Calculated properties

Ga$_2$TeSe$_2$ in Cc, monoclinic was studied in r2SCAN+rVV10 shifted to the HSE06 gap, where its long-wavelength refractive index equals 2.77, its ion-clamped dielectric constant equals 7.67, its n(589 nm) equals 3.13, its zero-frequency electronic birefringence Δn(0) equals 0.073, its birefringence at 589 nm equals 0.157 and its lowest photon energy with direct absorption coefficient α$_{dir}$ ≥ 1 μm⁻¹ equals 2.04 eV.
ordered KHg$_{0.5}$Zn$_{0.5}$F$_3$ in Fm-3m, cubic was studied in r2SCAN shifted to the HSE06 gap, where its long-wavelength refractive index equals 1.54, its ion-clamped dielectric constant equals 2.36, its n(589 nm) equals 1.55, its V-number equals 46, its lowest photon energy with direct absorption coefficient α$_{dir}$ ≥ 1 μm⁻¹ equals 5.15 eV and its calculated absorption threshold measured from the band-gap energy equals 1.43 eV.
lithium metatantalate (LiTaO$_3$) in R3m, rhombohedral was studied in r2SCAN shifted to the HSE06 gap, where its long-wavelength refractive index equals 1.98, its ion-clamped dielectric constant equals 3.90, its n(589 nm) equals 2.02, its zero-frequency electronic birefringence Δn(0) equals 0.068, its birefringence at 589 nm equals 0.076 and its V-number equals 31. Measurements on LiTaO3 (R3c) find a refractive index of 2.1834 (single crystal, at 600 nm), an electronic permittivity of 4.5 (single crystal, in the basal plane, 300 K, infrared reflectivity fit) and a size of the birefringence of 0.002 (stoichiometric composition).
Within r2SCAN+U shifted to the HSE06 gap, groatite (NaCaMn$_2$(HPO$_4$)$_2$(PO$_4$)) is found to have a long-wavelength refractive index of 1.64, an ion-clamped dielectric constant of 2.68, a n(589 nm) of 1.65, a zero-frequency electronic birefringence Δn(0) of 0.033, a birefringence at 589 nm of 0.034 and a V-number of 69.
Ba$_3$CrO$_6$ in Cmc2$_1$, orthorhombic was studied in r2SCAN shifted to the HSE06 gap, where its long-wavelength refractive index equals 2.02, its ion-clamped dielectric constant equals 4.09, its n(589 nm) equals 2.61, its zero-frequency electronic birefringence Δn(0) equals 0.139, its birefringence at 589 nm equals 0.449 and its lowest photon energy with direct absorption coefficient α$_{dir}$ ≥ 1 μm⁻¹ equals 2.08 eV.
Within r2SCAN+rVV10 shifted to the HSE06 gap, Cs2HgH2Br6 in C2/m is found to have a long-wavelength refractive index of 1.85, an ion-clamped dielectric constant of 3.43, a n(589 nm) of 1.91, a zero-frequency electronic birefringence Δn(0) of 0.147, a birefringence at 589 nm of 0.173 and a lowest photon energy with direct absorption coefficient α$_{dir}$ ≥ 1 μm⁻¹ of 3.46 eV.
Within r2SCAN shifted to the HSE06 gap, Li$_3$SmTb$_2$S$_6$ in C2/m, monoclinic is found to have a long-wavelength refractive index of 2.34, an ion-clamped dielectric constant of 5.46, a n(589 nm) of 2.46, a zero-frequency electronic birefringence Δn(0) of 0.099, a birefringence at 589 nm of 0.120 and a V-number of 14.
Within r2SCAN+U+rVV10 shifted to the HSE06 gap, CsNiInCl$_6$ in P312, trigonal is found to have a long-wavelength refractive index of 1.69, an ion-clamped dielectric constant of 2.86, a n(589 nm) of 1.72, a zero-frequency electronic birefringence Δn(0) of 0.011, a birefringence at 589 nm of 0.014 and a V-number of 38.
Within r2SCAN shifted to the HSE06 gap+SOC, FrAtCl$_2$ in R-3m, rhombohedral is found to have a long-wavelength refractive index of 1.89, an ion-clamped dielectric constant of 3.57, a n(589 nm) of 1.96, a zero-frequency electronic birefringence Δn(0) of 0.490, a birefringence at 589 nm of 0.571 and a V-number of 16.
C$_{14}$H$_{42}$CdN$_4$O$_{16}$ in C2, monoclinic was studied in r2SCAN+rVV10 shifted to the HSE06 gap, where its long-wavelength refractive index equals 1.57, its ion-clamped dielectric constant equals 2.48, its n(589 nm) equals 1.59, its zero-frequency electronic birefringence Δn(0) equals 0.054, its birefringence at 589 nm equals 0.057 and its V-number equals 61.
Within r2SCAN shifted to the HSE06 gap, Na3Dy3PaS8 in R-3m is found to have a long-wavelength refractive index of 2.18, an ion-clamped dielectric constant of 4.73, a n(589 nm) of 2.19, a zero-frequency electronic birefringence Δn(0) of 0.163, a birefringence at 589 nm of 0.128 and a lowest photon energy with direct absorption coefficient α$_{dir}$ ≥ 1 μm⁻¹ of 1.84 eV.
Within r2SCAN shifted to the HSE06 gap+SOC, Cs$_2$KScAt$_6$ in Fm-3m, cubic is found to have a long-wavelength refractive index of 2.03, an ion-clamped dielectric constant of 4.11, a n(589 nm) of 2.19, a lowest photon energy with direct absorption coefficient α$_{dir}$ ≥ 1 μm⁻¹ of 2.66 eV, a calculated absorption threshold measured from the band-gap energy of 0.02 eV and a lowest photon energy with direct absorption coefficient α$_{dir}$ ≥ 10 μm⁻¹ of 2.87 eV.
Within r2SCAN shifted to the HSE06 gap, KAlO2 in Pbca is found to have a long-wavelength refractive index of 1.59, an ion-clamped dielectric constant of 2.53, a n(589 nm) of 1.60, a zero-frequency electronic birefringence Δn(0) of 0.000, a birefringence at 589 nm of 0.000 and a V-number of 63. In experiments on it, the refractive index is 1.603 (at 589 nm).
C4H8N10O6 in P21/c was studied in r2SCAN+rVV10 shifted to the HSE06 gap, where its long-wavelength refractive index equals 1.81, its ion-clamped dielectric constant equals 3.29, its n(589 nm) equals 1.88, its zero-frequency electronic birefringence Δn(0) equals 0.510, its birefringence at 589 nm equals 0.572 and its V-number equals 16.
trigonal Sr3EuN2I2 in P3m1 was studied in r2SCAN+rVV10 shifted to the HSE06 gap, where its long-wavelength refractive index equals 2.35, its ion-clamped dielectric constant equals 5.50, its n(589 nm) equals 2.32, its zero-frequency electronic birefringence Δn(0) equals 0.087, its birefringence at 589 nm equals 0.242 and its lowest photon energy with direct absorption coefficient α$_{dir}$ ≥ 1 μm⁻¹ equals 1.62 eV.
Ba2VO4 in P21/c was studied in r2SCAN+U shifted to the HSE06 gap, where its long-wavelength refractive index equals 1.92, its ion-clamped dielectric constant equals 3.70, its n(589 nm) equals 1.98, its zero-frequency electronic birefringence Δn(0) equals 0.036, its birefringence at 589 nm equals 0.027 and its lowest photon energy with direct absorption coefficient α$_{dir}$ ≥ 1 μm⁻¹ equals 2.65 eV.
Within r2SCAN+rVV10 shifted to the HSE06 gap, GeSi$_2$As$_3$ in C2/m, monoclinic is found to have a long-wavelength refractive index of 3.27, an ion-clamped dielectric constant of 10.7, a n(589 nm) of 3.84, a zero-frequency electronic birefringence Δn(0) of 0.165, a birefringence at 589 nm of 0.031 and a lowest photon energy with direct absorption coefficient α$_{dir}$ ≥ 1 μm⁻¹ of 1.84 eV.
Within r2SCAN+rVV10 shifted to the HSE06 gap, Rb$_2$CoSe$_2$ in Ibam, orthorhombic is found to have a long-wavelength refractive index of 1.97, an ion-clamped dielectric constant of 3.88, a n(589 nm) of 2.05, a zero-frequency electronic birefringence Δn(0) of 0.151, a birefringence at 589 nm of 0.196 and a V-number of 15.
Within r2SCAN shifted to the HSE06 gap, Fr$_2$TeO$_2$F$_4$ in C2/m, monoclinic is found to have a long-wavelength refractive index of 1.62, an ion-clamped dielectric constant of 2.61, a n(589 nm) of 1.63, a zero-frequency electronic birefringence Δn(0) of 0.090, a birefringence at 589 nm of 0.096 and a V-number of 58.
Within r2SCAN+U+rVV10 shifted to the HSE06 gap, CeMnBr$_6$ in P-31m, trigonal is found to have a long-wavelength refractive index of 2.05, an ion-clamped dielectric constant of 4.19, a n(589 nm) of 2.47, a zero-frequency electronic birefringence Δn(0) of 0.192, a birefringence at 589 nm of 0.700 and a lowest photon energy with direct absorption coefficient α$_{dir}$ ≥ 1 μm⁻¹ of 2.12 eV.
CsNa$_2$TiBr$_6$ in P1, triclinic was studied in r2SCAN+U+rVV10 shifted to the HSE06 gap, where its long-wavelength refractive index equals 1.79, its ion-clamped dielectric constant equals 3.22, its n(589 nm) equals 1.84, its zero-frequency electronic birefringence Δn(0) equals 0.026, its birefringence at 589 nm equals 0.035 and its lowest photon energy with direct absorption coefficient α$_{dir}$ ≥ 1 μm⁻¹ equals 2.84 eV.
ScMgIrSn in F-43m, cubic was studied in r2SCAN shifted to the HSE06 gap, where its long-wavelength refractive index equals 4.19, its ion-clamped dielectric constant equals 17.6, its n(589 nm) equals 5.19, its lowest photon energy with direct absorption coefficient α$_{dir}$ ≥ 1 μm⁻¹ equals 1.45 eV, its calculated absorption threshold measured from the band-gap energy equals 0.40 eV and its lowest photon energy with direct absorption coefficient α$_{dir}$ ≥ 10 μm⁻¹ equals 1.87 eV.
Within r2SCAN+rVV10 shifted to the HSE06 gap, C$_{21}$H$_{17}$ClFN$_3$O$_2$ in P1, triclinic is found to have a long-wavelength refractive index of 1.77, an ion-clamped dielectric constant of 3.14, a n(589 nm) of 1.82, a zero-frequency electronic birefringence Δn(0) of 0.279, a birefringence at 589 nm of 0.324 and a V-number of 21.
Within r2SCAN+rVV10 shifted to the HSE06 gap, LaBiCl$_6$ in C2/m, monoclinic is found to have a long-wavelength refractive index of 1.94, an ion-clamped dielectric constant of 3.78, a n(589 nm) of 2.01, a zero-frequency electronic birefringence Δn(0) of 0.096, a birefringence at 589 nm of 0.108 and a V-number of 21.